Calculated properties

We ran PET-OMat-S (machine-learned potential) on rhombohedral Cd3Sn2S2Te3 (space group R3m) and found that its volume is 27.1 Å³ per atom.

When BaNbF6 (space group P-1) is calculated with r²SCAN, the nearest neighbours (Nb–F) is 1.93 Å and the nearest neighbours (Ba–F) is 2.78 Å.

We ran r²SCAN on Ba3Pt2Sn4 (space group C2/m) and found that its states at the Fermi level per eV per atom of its element (Ba 5d) is 0.54, its states at the Fermi level per eV per atom of its element (Pt 5d) is 0.30, its states at the Fermi level per eV per atom of its element (Sn 5s) is 0.048 and its states at the Fermi level per eV per atom of its element (Sn 5p) is 0.56.

We ran r²SCAN on orthorhombic V2FePd5 (space group Pbam) and found that its resistivity times mean free path along worst axis is 26.1 ×10⁻¹⁶ Ω m² and its spin polarisation of current is -35 %.

We ran mBEEF on FePd4Au (space group Pmmm) (spins up-up-down-down) and found that its largest spin moment on one atom is 3.482 μB and its energy relative to the parallel start is 92.08 meV per Fe atom.

When GdCdGa (space group P-62m) is calculated with r²SCAN, the electrons per atom (filled shells, Ga 4s) is 1.3, the band centre from the Fermi level (filled shells, Ga 4s) is -6.46 eV, the electrons per atom (filled shells, Ga 4p) is 2.9 and the band centre from the Fermi level (filled shells, Ga 4p) is -2.15 eV.

When Ni3Pt (space group I4/mmm) is calculated with GGA-PBEsol, the electron phonon coupling lambda (carriers by spin, minority) is 0.42 and the transport electron phonon coupling (carriers by spin, minority) is 0.47.

We ran r²SCAN on tetragonal ErFe2Ge2 (space group I4/mmm) and found that its plasma frequency is 3.96 eV, its rms Fermi velocity is 5.72 ×10⁵ m/s, its resistivity times mean free path is 19.9 ×10⁻¹⁶ Ω m², its lowest plasma frequency is 3.74 eV, its highest plasma frequency is 4.38 eV and its resistivity times mean free path along best axis is 18.7 ×10⁻¹⁶ Ω m².